Calculated properties

LaY2ScS6 (R3) by HSE06 => calculated bandgap 3.28 eV
TbNiSb$_{2}$ (No. 129) by r2SCAN => plasma energy 4.06 eV, v$_{F}$,rms 5.08 ×10⁵ m/s, ρ·λ 17.0 ×10⁻¹⁶ Ω m², ħω_p,min 2.54 eV, largest principal plasma frequency 4.63 eV, ρλ along the most favorable axis 13.4 ×10⁻¹⁶ Ω m²
BaNb$_{2}$O$_{6}$ (No. 55), hole carriers by r²SCAN with spin–orbit coupling => thermopower S with 1e+18 carriers/cm³ at 300 K 668 μV K⁻¹, thermopower S with 1e+19 carriers/cm³ at 300 K 470 μV K⁻¹, thermopower S with 1e+20 carriers/cm³ at 300 K 281 μV K⁻¹, thermopower S with 1e+21 carriers/cm³ at 300 K 115 μV K⁻¹
C$_{2}$H$_{6}$O$_{6}$P$_{2}$Pu (No. 14) by r²SCAN+rVV10 => modulus of rigidity (G) 9.9 GPa, Young modulus 25.4 GPa, ν 0.29, ρ$_{calc}$ 3.65 g cm⁻³, hydrostatic bulk modulus 19.8 GPa, universal elastic anisotropy (A$_{U}$) 1.7